DFT results

compound & symmetry & functional & average Bader volume of Gd [Å^3] & average Bader volume of Mg [Å^3] & average Bader volume of Cu [Å^3] \\
\hline
CuMgGd & P-62m, no. 189 & r²SCAN & 21.5 & 9.2 & 34.3 \\